{"compound": "Au1 Pd1 Sc1", "space_group": "I4mm", "method": "r²SCAN", "enthalpy of formation [eV/atom]": -0.87}
{"compound": "BaCuO2Br", "space_group": "Cmcm", "method": "r²SCAN", "enthalpy of formation [eV/atom]": -1.81}
{"compound": "FeB-type manganese monoboride", "space_group": "Pnma", "method": "r²SCAN", "enthalpy of formation [eV/atom]": -0.47, "observed": "formation enthalpy = -75.3 kJ/mol (298 K)"}
{"compound": "Cs1 Cu1 S3 Zr1", "space_group": "Cmcm", "method": "PBE+D3", "enthalpy of formation [eV/atom]": -1.33}